DFT results

When wurtzite ZnO ((0001) biaxial strain, ε$_∥$ = +2.25%, ε$_⊥$ = 0) is calculated with DFT-PBEsol, the average electron effective mass is 0.13 mₑ. In experiments on unstrained ZnO (P63mc), the electron mass is 0.27 m_e (mean value).
We ran vdW-DF-cx on the neutral calcium self-interstitial in Sr$_4$CaCl$_{10}$ in Immm (30-atom host supercell) (remark: doubtful: a missing or small moment may come from starting with too little spin, or none) and found that its net μ$_{spin}$ per cell is 0.000 μB and its largest atomic spin magnetic moment is 0.000 μB.
We ran PBEsol+DMFT at 600 K with no U on the anions on Ba$_2$CoInO$_5$ in Imma (double counting: following, kelvin: 600) and found that its magnetic-ion PDOS normalized to the total DOS at the poorer DMFT gap edge (0 when the gap is absent or determined by a wide band) is 71 %.
When KNaAl2S4 in I-4 is calculated with DFT-HSE06, the calculated E$_g$ is 4.56 eV.